Calculated properties

Compound, Space group, Case, Method, Result
tetragonal Ba4P2O, "I4/mmm, No. 139", "(101) slab, a half layer of BaO termination above Ba, from the bulk band edges", r2SCAN+rVV10, surface electron affinity χ 1.29 eV
monoclinic In2Sr2Ge3, "C2/m, No. 12", -, r²SCAN, density of states at the Fermi level 0.34 per eV per atom